DFT results

Q: What does rev-vdW-DF2 give for orthorhombic lead(II) oxide [Pnma]?
A: The volume of the unit cell is 152.6 Å³ and the number of atoms in the cell is 8.

Task: estimate the PET-OMat-S (machine-learned potential) result for orthorhombic Cd3Hg2S4Te [Imm2].
Answer: volume of the unit cell 566.6 Å³ and number of formula units Z 2

Task: estimate the r2SCAN meta-GGA result for orthorhombic Ni3Cu13 [Amm2].
Answer: volume of the unit cell (32 atoms) 358.4 Å³ and volume per atom 11.20 Å³

Task: estimate the HSE06 hybrid DFT result for tetragonal Ir4GeSi [P4/mmm].
Answer: volume of the unit cell 90.61 Å³ and number of formula units Z 1

Task: estimate the DFT-LDA result for Hg6SSe5 [P3m1].
Answer: volume of the unit cell 324.0 Å³, number of atoms in the cell 12 and volume per atom 27.00 Å³

Q: What does PET-OMat-S (machine-learned potential) give for orthorhombic TlKS [Pnma]?
A: The volume of the unit cell (Z = 4) is 387.1 Å³.

Q: What does r2SCAN+U give for monoclinic CoMnF4 [C2/m]?
A: The volume of the unit cell is 293.0 Å³ and the number of formula units Z is 4.

Q: What does r2SCAN meta-GGA give for V3Pd5 [Pbam]?
A: The volume of the unit cell is 233.9 Å³, the number of formula units Z is 2 and the volume per atom is 14.62 Å³.

Task: estimate the Stillinger-Weber (force field) result for rhombohedral Hg4STe3 [R3m].
Answer: volume of the unit cell (hexagonal axes) 750.7 Å³ and number of atoms in the cell 24

Task: estimate the r2SCAN+SOC result for tetragonal ZrTiCu [P4/nmm].
Answer: volume of the unit cell 102.9 Å³ and number of formula units Z 2

Task: estimate the GFN1-xTB (tight binding) result for monoclinic Ga2Al2NAs3 [Cm].
Answer: volume of the unit cell (Z = 2) 316.0 Å³

Task: estimate the r2SCAN+U result for rosiaite-type manganese antimonate.
Answer: volume of the unit cell 109.9 Å³ and number of atoms in the cell 9